We ran r2SCAN on Pd<sub>6</sub>CuIn<sub>3</sub> in P2<sub>1</sub>/m and found that its ρ × λ (worst axis) is 18.4 ×10⁻¹⁶ Ω m².
When a Si<sub>3</sub>Ge(110) [P-4m2] [diamond structure (100)]/WSe<sub>2</sub>(0001) [P6<sub>3</sub>/mmc] stack is calculated with r2SCAN+rVV10 with HSE06 band edges, the valence band offset (Si<sub>3</sub>Ge relative to WSe<sub>2</sub>) is 0.59 eV and the conduction band offset (Si<sub>3</sub>Ge relative to WSe<sub>2</sub>) is 0.00 eV.
We ran r2SCAN with HSE06 band edges on Ce on the Sr site (Ce<sub>Sr</sub>) in orthorhombic perovskite SrHfO<sub>3</sub> in Pnma (remark: further charges may be stable) and found that its unpaired electron number in the q = +2 state is 0.00, its unpaired electron number in the q = +1 state is 1 and its unpaired electron number in the q = 0 state is 2.
We ran r2SCAN on Sr4GeN4 in P21/c (at 300 K) and found that its median mean free path of heat carriers is 29 nm, its median v<sub>g</sub> of heat-carrying phonons is 2.7 km/s and its median lifetime of heat-carrying phonons is 8.2 ps.
When CsCuRuF<sub>6</sub> in C2/c is calculated with r2SCAN, the Bader partial charge averaged over Cs sites is 0.95 e, the Bader partial charge averaged over Cu sites is 1.39 e, the Bader partial charge averaged over Ru sites is 1.85 e and the Bader partial charge averaged over F sites is -0.70 e.
We ran r2SCAN+rVV10 on C7H5N5O3 in Pnma and found that its electron effective mass m* is 1.70 m0.
When Mg<sub>2</sub>Cr<sub>3</sub>O<sub>8</sub> in P6<sub>3</sub>mc is calculated with r2SCAN+U, the d<sub>NN</sub>(Cr–O) is 1.85 angstrom and the d<sub>NN</sub>(Mg–O) is 1.95 angstrom.
When Ba4IrGa in C2/c is calculated with r2SCAN, the N(E<sub>F</sub>) is 0.38 per eV per atom.
We ran vdW-DF-C09 on K2MgCdP2 in P-4m2 (on the lattice of K2MgCdAs2) and found that its calculated energy gap is 0.86 eV.
When Ba<sub>2</sub>CrHfO<sub>6</sub> in I4/mmm is calculated with r2SCAN+U, the O 2p electron count per atom (filled states) is 5.1 and the O 2p-band center vs. VBM (occupied states) is -2.29 eV.
When Ta<sub>3</sub>Nb<sub>8</sub> in C2/m is calculated with r2SCAN, the C<sub>11</sub> is 220 GPa, the C<sub>12</sub> is 158 GPa, the C<sub>13</sub> is 168 GPa, the C<sub>22</sub> is 228 GPa, the C<sub>23</sub> is 161 GPa and the C<sub>33</sub> is 218 GPa.
When La<sub>3</sub>VO<sub>6</sub> in Cmc2<sub>1</sub> is calculated with HSE06, the calculated direct band gap is 2.63 eV.